[r²SCAN] orthorhombic Sr3Cd11 (Immm): total magnetic moment per formula unit = 0.00 μB
[HSE] monoclinic ZnGaSnP3 (Cc): total magnetic moment per formula unit = 0.00 μB